Calculated properties

Within PET-OMat-S (machine-learned potential), Li4Ba2SrCaP4 (C2/m) is found to have a cell volume of 555.7 Å³ and a number of atoms in the cell of 24. Within PBE+D3(BJ), AlB3N2P2 (P3m1) is found to have a cell volume of 77.67 Å³ and a number of atoms in the cell of 8.